Simulation summary

According to DFT (PBE), BiNiO3 (space group R3c) has a cell volume (hexagonal axes, Z = 6) of 350.6 Å³.

According to DFT (PBE), Na₂LiCo₃O₆ (space group C2/m, No. 12) has a cell volume V of 221.8 Å³ and a number of atoms in the cell of 24.

According to r2SCAN meta-GGA, V₂CSe (space group P6₃/mmc, No. 194) has a unit cell volume of 98.16 Å³ and a number of atoms in the cell of 8.

At the DFT (PBEsol) level, Na2TaSBr5 (space group I4mm) shows a conventional cell volume (Z = 2) of 540.7 Å³ and a volume per atom of 30.04 Å³.

According to WC, GaAlAsP (space group Pmc2₁, No. 26) has a unit cell volume (8 atoms) of 175.2 Å³ and a volume per atom of 21.90 Å³.

According to HSE06 hybrid DFT, Co₃Al₂Si (space group P4/mmm, No. 123) has a conventional cell volume of 66.36 Å³ and a number of formula units Z of 1.

At the r2SCAN meta-GGA level, ScNb₃In₂C₂ (space group P3m1, No. 156) shows a cell volume (8 atoms) of 130.2 Å³.

According to HSE06 hybrid DFT, SrZnF₄ (space group I4₁/a, No. 88) has a cell volume V (Z = 4) of 352.8 Å³ and a volume per atom of 14.70 Å³.

According to optB88-vdW, BST50 (space group Fm3̄m, No. 225) has a unit-cell volume of 498.8 Å³, a number of atoms in the cell of 40 and a volume per atom of 12.47 Å³.

At the SG4 level, Ta₃CoNi₂Si₃ (space group P3m1, No. 156) shows a unit-cell volume (9 atoms) of 134.3 Å³.

At the MACE-MPA-0 (machine-learned potential) level, TiIrCu (space group I4mm, No. 107) shows a volume of the conventional unit cell (6 atoms) of 85.11 Å³.

At the vdW-DF level, W2Ta2Si3Ge (space group Pmm2) (remark: doubtful: it relaxed to a cell whose proportions differ from the given one's by over 8%) shows a unit cell volume of 131.2 Å³ and a number of atoms in the cell of 8.

According to PBE+D3(BJ), MoVS₂Te₂ (space group P3m1, No. 156) has a conventional cell volume (Z = 1) of 120.2 Å³ and a volume per atom of 20.03 Å³.

According to r2SCAN meta-GGA, Er₂Ni₂I (space group P6₃/mmc, No. 194) has a cell volume V (10 atoms) of 224.6 Å³.

At the r2SCAN meta-GGA level, TlAtF6 (space group Cmme) shows a volume of the conventional unit cell (Z = 4) of 552.6 Å³.

At the rev-vdW-DF2 level, HfRuBr₆ (space group P3̄1m, No. 162) shows a cell volume V (Z = 1) of 230.5 Å³ and a volume per atom of 28.81 Å³.